Calculated properties

| crystal | space group | system | theory | result | measured |
|---|---|---|---|---|---|
| Ag2V3SeS6 | Amm2 | - | hybrid DFT (HSE06) | calculated direct band gap 0.93 eV | - |
| Zn$_{x}$Mg$_{1-x}$O (x = 0.867) | P6$_{3}$mc, no. 186 | disordered solid solution | hybrid DFT (HSE06) | calculated energy gap 2.83 eV | - |
| RbKBr2 | R-3m | - | r2SCAN+rVV10 | atomic volume 37.5 Å^3/atom | - |
| triclinic C$_{8}$H$_{5}$BrN$_{2}$S | P$\bar{1}$, no. 2 | - | r2SCAN+rVV10 shifted to the HSE06 gap | lowest photon energy with direct absorption coefficient α$_{dir}$ ≥ 1 μm⁻¹ 3.32 eV; calculated absorption onset relative to the band gap 0.03 eV; lowest photon energy with direct absorption coefficient α$_{dir}$ ≥ 10 μm⁻¹ 3.35 eV; absorption coefficient at 589 nm from direct transitions 0.00 per μm; ideal solar cell efficiency η (thickness L = 0.5 μm, direct absorption) 2.2 % | - |
| hexagonal Ti$_{6}$BAs$_{2}$ | P$\bar{6}$2m, no. 189 | - | DFT (r2SCAN) | ΔE$_{f}$ -0.88 eV per atom | - |
| orthorhombic Cu$_{2}$HgSiSe$_{4}$ | Pmn2$_{1}$, no. 31 | - | DFT (r2SCAN) | shear modulus of elasticity 25.5 GPa; modulus of elasticity in tension 67.8 GPa; negative ratio of transverse to axial strain 0.33; crystallographic density D$_{x}$ 6.19 g/cm^3; hydrostatic bulk modulus 65.4 GPa; universal elastic anisotropy (A$_{U}$) 0.28 | density = 6.248 g/cm³ (wurtz-stannite, 300 K, X-ray) |
| trigonal InSiTe$_{3}$ | P$\bar{3}$1m, no. 162 | valence-band holes | PBEsol on HSE06 bands + spin-orbit coupling | maximum phonon energy 60 meV | - |
| monoclinic Pd$_{8}$Bi$_{3}$P | Cm, no. 8 | - | DFT (r2SCAN) | ΔE$_{f}$ -0.29 eV per atom | - |
| orthorhombic MnCoP | Pnma, no. 62 | double counting: fixed, bands: r2scan, kelvin: 600 | r2SCAN+DMFT at 600 K with a fixed double counting | magnetic-ion character at the poorer band edge in DMFT, set to 0 if gapless or if a wide band determines the gap 0.00 % | - |
| Hf2NiSi2 | C2/m | (010) surface, 3.8 Å film | r2SCAN+rVV10 | calculated energy gap 0.00 eV | - |
| Ba2HfFeO6 | Fm-3m | neutral Hf-on-Ba antisite, 30-atom cell | r2SCAN+rVV10 | density of electronic states g(E) within roughly 0.4 eV on either side of the Fermi level 0.072 states/eV per atom; spin polarization near the Fermi level 99.01 %; M$_{tot}$ per cell 14 μB; highest spin moment of any atom 4.001 μB | - |
| monoclinic LaSc$_{5}$Sb$_{6}$ | C2/m, no. 12 | - | r2SCAN+rVV10 | mean Bader basin volume V$_{Bader}$ of La 22.5 Å^3; mean Bader basin volume V$_{Bader}$ of Sc 12.5 Å^3; mean Bader basin volume V$_{Bader}$ of Sb 39.3 Å^3 | - |